Calculated properties

Calculations on amorphous Ti63Hf37 oxide with r2SCAN+rVV10 (remark: a learned potential made the glass) yield an amorphous limit of thermal conductivity (Cahill–Pohl) at 300 K of 1.0 W/(m·K), a high-temperature minimum thermal conductivity (Cahill model) of 1.2 W/(m·K), a longitudinal sound speed c_L of 5.34 km s⁻¹ and a transverse elastic wave velocity of 2.81 km s⁻¹.

With HSE06, we obtain for a Ti_Mo center in molybdenite (MoS2) (space group P6_3/mmc) a total magnetic moment in charge state 0 of 0 Bohr magnetons, a total magnetic moment in charge state -1 of 1 Bohr magnetons and a total magnetic moment in charge state -2 of 0 Bohr magnetons.